1. ScIn4S7 (C2/m): r2SCAN+rVV10 plasma frequency along the a axis 1.85 eV, plasma frequency along the b axis 2.54 eV, c-axis plasma energy ħω_p 1.25 eV, plasma frequency maximized over polarization directions 2.54 eV